Calculated properties

BaSrAl2Ga2O8 (space group P-3), +1% biaxial strain in the (0001) plane by r²SCAN -> total (electronic + ionic) dielectric constant 16
LaScNi2Sn2 (space group P-3m1, no. 164) by r²SCAN -> unscreened Drude plasma frequency ħω_p 3.63 eV, lowest bare plasma energy over all polarisations 3.39 eV, lowest plasmon frequency 13.55 eV, α_s (opaque sample) 52 %, luminous transmittance T_lum for a 10 nm thin film 32 %, width of the hyperbolic region 0.00 eV
NaLiPuS3 (space group P21/m) by r²SCAN -> saturation magnetization 0.36 T
zircon-type LuVO4 (space group I41/amd) by HSE06 -> electronic part of the relative permittivity (ε_el) 3.89, n 1.97, optical birefringence 0.168, sub-bandgap reflectance 0.107, electronic contribution to the polarizability 8.96 Å³ per formula unit
CsScSiS4 (space group P21/m) by r2SCAN+rVV10 -> electron mass parallel to the b-axis 0.88 m0, m_e* at 7° from the (100) plane normal 1.7 m0, m_e* at 7° from c 8.9 m0
CrTiVO6 (space group P42nm) by r2SCAN+U -> saturation magnetization 0.39 T
PtCu5Au2 (space group I4/mmm) by r²SCAN -> absorptive part of the interband relative permittivity at 0.5 eV 35, absorptive part of the interband relative permittivity at 0.75 eV 40, absorptive part of the interband relative permittivity at 1 eV 33, absorptive part of the interband relative permittivity at 1.25 eV 19, absorptive part of the interband relative permittivity at 1.5 eV 17, absorptive part of the interband relative permittivity at 2 eV 13
Mg3ZnSe4 (space group P-43m, no. 215) by r2SCAN+rVV10 and r2SCAN -> strongest IR peak position 279 cm⁻¹, intensity of the strongest infrared line 1368 km/mol, IR intensity summed over all modes 2056 km/mol, highest polar longitudinal optical phonon frequency 343 cm⁻¹
TaNb3Ir2Al6 (space group P3m1) by BEEF-vdW -> formation energy per atom -0.6 eV atom⁻¹
HfZr2Pt4Sb4 (space group I-42m, no. 121), neutral Zr-site vacancy (V(Zr)), 33-atom cell, from the pure elements by r²SCAN -> formation energy 4.5 eV
Ba2Pt3CuGe4 (space group P-4m2, no. 115) by r²SCAN -> wavelength at the reflectance minimum 740 nm, minimum reflectance of the dip 57 %
Mg4GaBi2 (space group P1) by HSE06 -> calculated E_g (with SOC) 0.00 eV
Mg4In7Bi (space group C2/m, no. 12) by r²SCAN -> formation energy per atom -0.1 eV atom⁻¹
platinum(II) sulfide (space group P4_2/mmc, no. 131), on the r2SCAN structure by an optimally tuned hybrid with spin-orbit coupling -> calculated smallest direct band-gap energy E_g,dir 1.48 eV; vs observed: band gap 0.64 eV (tetragonal, B17, polycrystal, thermal gap, p-type)
EuZnSi (space group P6_3/mmc, no. 194), (0001) face, terminated by half a layer of Eu, with ZnSi beneath by r²SCAN -> work function φ 2.0 eV
Ta2GaC MAX phase (space group P63/mmc), gap: HSE06 by r2SCAN, with independent particles -> layer thickness d (OD = 3, λ = 193 nm) 43 nm, film n at 193 nm 2.14, 193 nm k value of the film 2.42
CaPdSi3 (space group I4mm) by r²SCAN -> wavelength at the reflectance minimum 550 nm, minimum reflectance of the dip 46 %
mullite-type Al5O6(BO3) by r²SCAN -> formation energy per atom -3.2 eV atom⁻¹
LiSmS2 (space group R-3m, no. 166) by r²SCAN -> Sm 5d orbital occupancy per atom 1.8, S 3p orbital occupancy per atom 4.9, centroid of the occupied S 3p PDOS (E_VBM = 0) -1.69 eV
Rb2InSbI6 (space group R3, no. 146) by r2SCAN+rVV10 -> Sb–I nearest-neighbor distance 3.03 Å, In–I nearest-neighbor distance 3.20 Å, Rb–I nearest-neighbor distance 3.71 Å
NaLiIn2Cl4 (space group P1, no. 1) by r2SCAN+rVV10 -> effective mass of electrons 0.35 m0
K2ReOCl5 (space group Pnma) by r2SCAN+rVV10 -> DOS effective mass m_d* of the conduction band 7.5 m0, conduction-band effective DOS at 300 K 5.1e+20 cm⁻³, ΔE to next CB 0.00 eV, hole eff. mass 7.5 m0, hole DOS effective mass 8.4 m0, effective density of states in the valence band at 300 K 6.1e+20 cm⁻³
tungsten triselenide (space group C2/m, no. 12) by HSE06 -> calculated E_gap 0.0 eV
α′-Ag3In (space group Pm-3m) by LDA -> density of states N(E) averaged over approximately E_F ± 0.2 eV 0.308 states/eV per atom, average v_F 11.93 10⁵ m/s
TiSn4O10 (space group P-1), neutral Sn vacancy, site 1a at 0 0 0, Sn-rich by r²SCAN -> variation of the total magnetic moment 0.0 Bohr magnetons
bixbyite scandium oxide, interstitial F (F(i)) diffusion, q = -1 by RPA+ on HSE06's orbitals (remark: this method missed its lab check) -> migration barrier in all three dimensions 2.19 eV
BaAu2GeS4 (space group I222, no. 23), at 300 K by r2SCAN+rVV10 -> lattice thermal conductivity along the a axis 2.4 W/(m·K), b-axis lattice thermal conductivity 0.67 W/(m·K), κ_L along c 1.2 W/(m·K)
RbTlCuBr4 (space group P-1) by r2SCAN+rVV10 -> formation energy relative to the convex hull 37 meV/atom, energy of cohesion 2.89 eV atom⁻¹, D_calc 5.11 g/cc, formation energy with SOC -0.975 eV atom⁻¹
EuNiAl4Si2 (space group P4/mmm, no. 123) by r²SCAN -> absorptive part of the interband relative permittivity at 0.5 eV 34, absorptive part of the interband relative permittivity at 0.75 eV 28, absorptive part of the interband relative permittivity at 1 eV 24, absorptive part of the interband relative permittivity at 1.25 eV 24, absorptive part of the interband relative permittivity at 1.5 eV 22, absorptive part of the interband relative permittivity at 2 eV 22
Ta2MnPd9 (space group I4/mmm, no. 139) by r²SCAN (remark: not the ground state) -> magnetic moment 0.4 μB per atom
Ba8PdPtAg2 (space group P2/m, no. 10) by r²SCAN -> shear modulus 7.3 GPa, Young's modulus 19.1 GPa, Poisson ratio (ν) 0.30, D_calc 4.66 g/cc, hydrostatic bulk modulus 15.9 GPa
Ti4NiZn3 (space group P4/mmm, no. 123) by r²SCAN -> elastic stiffness C11 166 GPa, elastic stiffness C12 107 GPa, elastic stiffness C13 116 GPa, elastic stiffness C33 129 GPa, elastic stiffness C44 101 GPa, elastic stiffness C66 89.0 GPa